Calculated properties

Calculations on Ba2CrTaO6 (space group P63/mmc) (temperature: 300, mass of: Ta, mass: 92.9) with Boltzmann equation in r²SCAN+U, with Ta's mass set to 92.9 (remark: without scattering by spins) yield an average lattice thermal conductivity at 300 K (BTE, r2SCAN+U) with the atomic mass of one element changed of 5.80 W/m·K, a phonon thermal conductivity κ_ph in the best heat-conducting direction at 300 K with the mass of one atomic species altered (Boltzmann transport, r2SCAN with a Hubbard U correction) of 5.92 W/m·K, a κ_lat along the lowest-conductivity axis (T = 300 K, BTE, r²SCAN+U, mass of one atomic species changed) of 5.56 W/m·K, a lattice thermal conductivity anisotropy ratio κ_max/κ_min at 300 K (BTE, r2SCAN+U, one element's mass changed) of 1.06, an average κ_L without isotope scattering at 300 K (r2SCAN+U BTE, one element's mass changed) of 5.86 W/m·K and a κ_L along a at 300 K (r2SCAN+U BTE, one element's mass changed) of 5.92 W/m·K.